First-principles data

Crystal  Symmetry  Case  Functional  Remark  Result
Y2MgGe2  P4/mbm, No. 127  holes  r²SCAN + spin-orbit coupling  The undoped crystal's own electrons and holes change the coefficient by 10 μV/K or more up to 10²¹ per cm³ at 300 K, up to 10²¹ at 600 K and up to 10²¹ at 900 K, and the second set's often at heavier doping and lower temperature too. Those values hang on the overlap, and on giving electrons and holes the same relaxation time. r2SCAN can close a real gap. HSE06 gives these bands no gap  Seebeck coefficient at 300 K (doping 1e+18 per cm³) 2 μV/K; Seebeck coefficient at 300 K (doping 1e+19 per cm³) 2 μV/K; Seebeck coefficient at 300 K (doping 1e+20 per cm³) 2 μV/K; Seebeck coefficient at 300 K (doping 1e+21 per cm³) 1 μV/K
ScAu6Si2  P4/mmm, No. 123  -  DFT-r2SCAN  -  unscreened plasma energy of free electrons 5.14 eV; plasmonic quality −ε1/ε2 at 633 nm 0.27; sunlight absorbed by an opaque piece 35 %; daylight through a 10 nm film 27 %; width of hyperbolic range 0.00 eV; mean interband ε2 from 800 to 2500 nm 40
MgGaBi  F-43m, No. 216  -  DFT-HSE06  -  computed smallest direct gap 0.487 eV; hole mass (harmonic mean over directions) 0.079 m_e
ordered In0.5Al0.5CrO3  R3, No. 146  -  r²SCAN+U  -  formation energy -2.47 eV per atom
La11Pt4Ga9  Cmmm, No. 65  -  DFT-r2SCAN  -  states at the Fermi level per eV per atom of its element (La 5d) 0.61; states at the Fermi level per eV per atom of its element (La 4f) 0.093; states at the Fermi level per eV per atom of its element (Pt 5d) 0.14; states at the Fermi level per eV per atom of its element (Ga 4s) 0.027; states at the Fermi level per eV per atom of its element (Ga 4p) 0.37
β-LaSc3(BO3)4  R32  -  DFT-HSE06  -  computed band gap 5.91 eV
Na3CmCl6  R3, No. 146  -  r²SCAN+rVV10  -  electron density of states mass 27 m_e; effective density of conduction states at 300 K 3.5e+21 per cm³; distance to the next conduction band of its spin 0.11 eV; distance to the conduction bottom of the other spin 1.27 eV; hole mass 4.7 m_e; hole density of states mass 3.3 m_e
TiLaSiOx glass (Ti:La:Si = 50:26:24)  -  -  r²SCAN+rVV10  a learned potential made the glass  harmonic heat capacity (100 K) 0.213 J/(g K); harmonic heat capacity (150 K) 0.325 J/(g K); harmonic heat capacity (200 K) 0.412 J/(g K); harmonic heat capacity (250 K) 0.479 J/(g K); harmonic heat capacity (300 K) 0.531 J/(g K); harmonic heat capacity (400 K) 0.600 J/(g K)
GaAs1−xPx (x = 0.75)/AlAs1−xPx (x = 0.875), (001) orientation, at the in-plane lattice constant of AlAs0.0625P0.9375  -  -  HSE06 + spin-orbit coupling  -  electron barrier from the first layer into the second -0.601 eV; hole barrier from the first layer into the second 0.678 eV; computed first layer's gap 2.073 eV; computed second layer's gap 2.150 eV
AgMg2InTe4  I-42m, No. 121  Cd_In  r²SCAN+rVV10, against HSE06's band edges  -  defect's donor level, below the conduction-band bottom 1.98 eV
CrZr2S4  C2/m  -  DFT-r2SCAN  -  resistivity times mean free path along worst axis 89.5 ×10⁻¹⁶ Ω m²
Sr2RhPt3Ge4  P-4m2, No. 115  -  DFT-r2SCAN  -  states at the Fermi level per eV per atom of its element (Sr 4d) 0.38; states at the Fermi level per eV per atom of its element (Rh 4d) 0.78; states at the Fermi level per eV per atom of its element (Pt 5d) 0.30; states at the Fermi level per eV per atom of its element (Ge 4s) 0.042; states at the Fermi level per eV per atom of its element (Ge 4p) 0.39
LaY2Rh  Cmcm, No. 63  -  DFT-r2SCAN  -  nearest neighbours (La–Rh) 2.85 Å; nearest neighbours (Y–Rh) 2.89 Å
hafnium nickel stannide half-Heusler  -  -  DFT-r2SCAN  -  highest phonon frequency 254 cm-1; highest longitudinal phonon frequency at gamma 254 cm-1; mean phonon frequency 164 cm-1; Debye temperature of the mean phonon frequency 315 K; widest phonon gap 14 cm-1; zero point energy 30.5 meV/atom
AgCuCdSnSeS3  P1  -1.5% biaxial strain in the (010) plane  DFT-r2SCAN  -  longest distance from Sn to its first shell of neighbours 2.552 Å; strain normal to the (010) plane 1.883 %
Tb3WO6(BO3)  P6_3, No. 173  V_B, at the defect's most favorable μ limit  r²SCAN with HSE06 band edges  further charges may be stable  formation energy with Fermi level at valence band top (charge +3) -1.11 eV; formation energy with Fermi level at valence band top (charge +2) -0.29 eV; formation energy with Fermi level at valence band top (charge +1) 0.91 eV; formation energy with Fermi level at valence band top (charge 0) 3.52 eV; formation energy with Fermi level at valence band top (charge -1) 5.60 eV; formation energy with Fermi level at valence band top (charge -2) 8.36 eV